Calculations on a CuGaS2 (110) (I-42d)/CdS (110) (F-43m) stack with r2SCAN+rVV10 with HSE06 band edges yield a valence-band offset (CuGaS2 minus CdS) of 1.05 eV and a conduction-band offset (CuGaS2 minus CdS) of 1.13 eV.
With r2SCAN+rVV10 with HSE06 band edges, we obtain for a Ba2ZnAs2 (110) (Ibam)/BaCO3 (001) (Pnma) stack a valence-band offset (Ba2ZnAs2 minus BaCO3) of 4.35 eV and a conduction-band offset (Ba2ZnAs2 minus BaCO3) of -0.794 eV.
Calculations on a BaTiF6 (01-12) (R-3m)/InP (110) (F-43m) stack with r2SCAN+rVV10 with HSE06 band edges yield a valence-band offset (BaTiF6 minus InP) of -5.34 eV and a conduction-band offset (BaTiF6 minus InP) of -0.0867 eV.
With r2SCAN+rVV10 with HSE06 band edges, we obtain for P21/m PbTi3O7(100) on Pm-3m SrTiO3(110) a valence-band offset (PbTi3O7 minus SrTiO3) of 0.830 eV and a conduction-band offset (PbTi3O7 minus SrTiO3) of 0.781 eV.
With r2SCAN+rVV10 with HSE06 band edges, we obtain for a CdP2 (100) (Pna21)/Ta3N5 (110) (Cmcm) stack a valence-band offset (CdP2 minus Ta3N5) of 1.08 eV and a conduction-band offset (CdP2 minus Ta3N5) of 0.96 eV.
Calculations on a CuBr (110) (F-43m)/AlInP2 (100) (P-4m2) [zincblende (110)] stack with HSE06 (remark: not checked against measurements) yield a valence-band offset (CuBr minus AlInP2) of -0.15 eV and a conduction-band offset (CuBr minus AlInP2) of -0.15 eV.
Calculations on a ZnSb2O6 (100) (P42/mnm)/CsH (100) (Fm-3m) stack with r2SCAN+rVV10 with HSE06 band edges yield a valence-band offset (ZnSb2O6 minus CsH) of -3.44 eV and a conduction-band offset (ZnSb2O6 minus CsH) of -3.85 eV.
Calculations on a Rb2O (110) (Fm-3m)/CuInSe2 (110) (I-42d) stack with r2SCAN+rVV10 with HSE06 band edges yield a valence-band offset (Rb2O minus CuInSe2) of -0.119 eV and a conduction-band offset (Rb2O minus CuInSe2) of 1.89 eV.
Calculations on a La2Si2O7 (011) (P21/c)/LiBr (100) (Fm-3m) stack with r2SCAN+rVV10 with HSE06 band edges yield a valence-band offset (La2Si2O7 minus LiBr) of -1.23 eV and a conduction-band offset (La2Si2O7 minus LiBr) of -0.418 eV.
With r2SCAN+rVV10 with HSE06 band edges, we obtain for Cmcm KCuO2(010) on P63/mmc MoSe2(0001) a valence-band offset (KCuO2 minus MoSe2) of -0.128 eV and a conduction-band offset (KCuO2 minus MoSe2) of 1.41 eV.
With r2SCAN+rVV10 with HSE06 band edges, we obtain for a Sr2NBr (10-14) (R-3m)/GaAs (110) (F-43m) stack a valence-band offset (Sr2NBr minus GaAs) of -0.588 eV and a conduction-band offset (Sr2NBr minus GaAs) of 0.985 eV.
With r2SCAN+rVV10 with HSE06 band edges, we obtain for a PbTiO3 (100) (Pm-3m)/AlNbO4 (001) (C2/m) stack a valence-band offset (PbTiO3 minus AlNbO4) of 1.18 eV and a conduction-band offset (PbTiO3 minus AlNbO4) of -1.23 eV.
With HSE06, we obtain for a BeTe (100) (F-43m)/ZnGeAs2 (100) (I-42d) stack, coincidence cell 2 (remark: not checked against measurements) a valence-band offset (BeTe minus ZnGeAs2) of 0.07 eV and a conduction-band offset (BeTe minus ZnGeAs2) of 1.40 eV.
Calculations on an InPO4 (001) (Cmcm)/InF3 (10-14) (R-3c) stack with r2SCAN+rVV10 with HSE06 band edges yield a valence-band offset (InPO4 minus InF3) of 3.66 eV and a conduction-band offset (InPO4 minus InF3) of 1.75 eV.
Calculations on F-43m TiPtGe(100) on P-1 Nb2Se9(001) with r2SCAN+rVV10 with HSE06 band edges yield a valence-band offset (TiPtGe minus Nb2Se9) of 0.323 eV and a conduction-band offset (TiPtGe minus Nb2Se9) of 0.340 eV.
With r2SCAN+rVV10 with HSE06 band edges, we obtain for a CsCuO (110) (Cmcm)/CuInO2 (01-12) (R-3m) stack a valence-band offset (CsCuO minus CuInO2) of -0.298 eV and a conduction-band offset (CsCuO minus CuInO2) of 0.202 eV.
Calculations on P63/mmc WSe2(0001) on I41/a BaAu2O4(110) with r2SCAN+rVV10 with HSE06 band edges yield a valence-band offset (WSe2 minus BaAu2O4) of 0.41 eV and a conduction-band offset (WSe2 minus BaAu2O4) of -1.18 eV.
With r2SCAN+rVV10 with HSE06 band edges, we obtain for a RbSmSe2 (0001) (R-3m)/MoTe2 (0001) (P63/mmc) stack, coincidence cell 2 (remark: 4f levels left out) a valence-band offset (RbSmSe2 minus MoTe2) of 0.793 eV and a conduction-band offset (RbSmSe2 minus MoTe2) of 2.10 eV.
With r2SCAN+rVV10 with HSE06 band edges, we obtain for a Sb2S3 (100) (Pnma)/Tb2O2Te (101) (I4/mmm) stack (remark: 4f levels left out) a valence-band offset (Sb2S3 minus Tb2O2Te) of -1.46 eV and a conduction-band offset (Sb2S3 minus Tb2O2Te) of -1.43 eV.
With r2SCAN+rVV10 with HSE06 band edges, we obtain for a BaNiF6 (10-10) (R-3m)/TaON (100) (P21/c) stack a valence-band offset (BaNiF6 minus TaON) of -2.87 eV and a conduction-band offset (BaNiF6 minus TaON) of -1.97 eV.
Calculations on a CaS (100) (Fm-3m)/Th2N2Te (102) (I4/mmm) stack with r2SCAN+rVV10 with HSE06 band edges yield a valence-band offset (CaS minus Th2N2Te) of -1.76 eV and a conduction-band offset (CaS minus Th2N2Te) of -0.406 eV.
Calculations on a MgMoN2 (0001) (P63/mmc)/OsP2 (001) (Pnnm) stack with r2SCAN+rVV10 with HSE06 band edges yield a valence-band offset (MgMoN2 minus OsP2) of 0.927 eV and a conduction-band offset (MgMoN2 minus OsP2) of 0.829 eV.
Calculations on Fm-3m PbSe(110) on P21/c As2Se3(010) with r2SCAN+rVV10 with HSE06 band edges yield a valence-band offset (PbSe minus As2Se3) of 1.14 eV.
With r2SCAN+rVV10 with HSE06 band edges, we obtain for a RuS2 (100) (Pa-3)/Cu3TaSe4 (100) (P-43m) stack a valence-band offset (RuS2 minus Cu3TaSe4) of -0.00965 eV and a conduction-band offset (RuS2 minus Cu3TaSe4) of -0.655 eV.
With r2SCAN+rVV10 with HSE06 band edges, we obtain for P63/mmc BaAgP(10-12) on F-43m GaSb(110) a valence-band offset (BaAgP minus GaSb) of 0.0416 eV and a conduction-band offset (BaAgP minus GaSb) of 0.162 eV.
Calculations on a BAsO4 (100) (I-4)/Sr4P2O (001) (I4/mmm) stack with r2SCAN+rVV10 with HSE06 band edges yield a valence-band offset (BAsO4 minus Sr4P2O) of -4.46 eV and a conduction-band offset (BAsO4 minus Sr4P2O) of 0.38 eV.
Calculations on P213 FeSi(100) on Pm-3m Mg3NF3(100) with r2SCAN+rVV10 with HSE06 band edges yield a valence-band offset (FeSi minus Mg3NF3) of 2.48 eV and a conduction-band offset (FeSi minus Mg3NF3) of -1.55 eV.
Calculations on a Sr3Sn2O7 (100) (Cmcm)/BaZnOS (010) (Cmcm) stack with r2SCAN+rVV10 with HSE06 band edges yield a valence-band offset (Sr3Sn2O7 minus BaZnOS) of -0.09 eV and a conduction-band offset (Sr3Sn2O7 minus BaZnOS) of 0.66 eV.
With r2SCAN+rVV10 with HSE06 band edges, we obtain for P2/c ScNbO4(010) on Ibam Ba2ZnSb2(010) a valence-band offset (ScNbO4 minus Ba2ZnSb2) of -4.40 eV and a conduction-band offset (ScNbO4 minus Ba2ZnSb2) of 0.122 eV.
With r2SCAN+rVV10 with HSE06 band edges, we obtain for I-42d CuInSe2(101) on I-42d AgGaSe2(101) (remark: not checked against measurements) a valence-band offset (CuInSe2 minus AgGaSe2) of 0.34 eV and a conduction-band offset (CuInSe2 minus AgGaSe2) of -0.31 eV.
Calculations on P-4m2 AlInAs2(100) [zincblende (110)] on Fm-3m CaS(100) with r2SCAN+rVV10 with HSE06 band edges yield a valence-band offset (AlInAs2 minus CaS) of 1.47 eV and a conduction-band offset (AlInAs2 minus CaS) of -0.528 eV.
With r2SCAN+rVV10 with HSE06 band edges, we obtain for a Cu2CdGeSe4 (001) (I-42m)/BaSrTi2O6 (110) (I4mm) [perovskite (100)] stack a valence-band offset (Cu2CdGeSe4 minus BaSrTi2O6) of 1.89 eV and a conduction-band offset (Cu2CdGeSe4 minus BaSrTi2O6) of -0.587 eV.